First-principles data

Fe₂PtGa in F-43m, #216 | DFT (r2SCAN) | volume dependence of the magnetic moment, ∂ln m/∂ln V: 0.67 | bulk modulus: 180 GPa